Simulation summary

Crystal & Space group & System & Theory & Result \\
\hline
Be2SnSiAs4 & I-4 & V on Sn's site & the study of a defect (r2SCAN, against HSE06's band edges) & E$_{f}$(defect) at E$_{F}$ = (E$_{V}$ + E$_{C}$)/2 for the most favorable chemical potentials 1.10 eV; defect formation energy at mid-gap on the lowest-energy site under the most favorable growth conditions 1.10 eV \\
ScGa7N8 & Cm & interstitial K & the study of a defect (r2SCAN, against HSE06's band edges, with one trapped carrier's self-interaction removed) & E$_{f}$(defect) at E$_{F}$ = (E$_{V}$ + E$_{C}$)/2 for the most favorable chemical potentials 7.83 eV \\
Mg4CdTe5 & P3m1 & Al on Cd's site & the study of a defect (r2SCAN+rVV10, against HSE06's band edges, with one trapped carrier's self-interaction removed) & E$_{f}$(defect) at E$_{F}$ = (E$_{V}$ + E$_{C}$)/2 for the most favorable chemical potentials 0.12 eV \\
hexagonal Al$_{6}$InSb$_{7}$ & No. 173 & H$_{\mathrm{i}}$ center & the study of a defect (r2SCAN+rVV10, against HSE06's band edges) & E$_{f}$(defect) at E$_{F}$ = (E$_{V}$ + E$_{C}$)/2 for the most favorable chemical potentials 1.53 eV \\
tetragonal Al$_{2}$ZnCuSi$_{3}$BN$_{8}$ & No. 81 & Fe$_{\mathrm{Al}}$ center & the study of a defect (r2SCAN, against HSE06's band edges) & E$_{f}$(defect) at E$_{F}$ = (E$_{V}$ + E$_{C}$)/2 for the most favorable chemical potentials 0.30 eV \\
orthorhombic InAsSe$_{3}$ & No. 36 & Fe$_{\mathrm{i}}$ center & the study of a defect (r2SCAN+rVV10, against HSE06's band edges) & E$_{f}$(defect) at E$_{F}$ = (E$_{V}$ + E$_{C}$)/2 for the most favorable chemical potentials 1.38 eV; formation energy of the interstitial with the Fermi level at midgap, referenced to the pure element 0.77 eV \\
cubic Cd$_{7}$HgTe$_{8}$ & No. 216 & H$_{\mathrm{i}}$ center & the study of a defect (r2SCAN+rVV10, against HSE06's band edges) & E$_{f}$(defect) at E$_{F}$ = (E$_{V}$ + E$_{C}$)/2 for the most favorable chemical potentials 1.71 eV \\
tetragonal AlLiSi$_{2}$As$_{4}$ & No. 82 & Mg$_{\mathrm{Li}}$ center & the study of a defect (r2SCAN, against HSE06's band edges) & E$_{f}$(defect) at E$_{F}$ = (E$_{V}$ + E$_{C}$)/2 for the most favorable chemical potentials 0.34 eV \\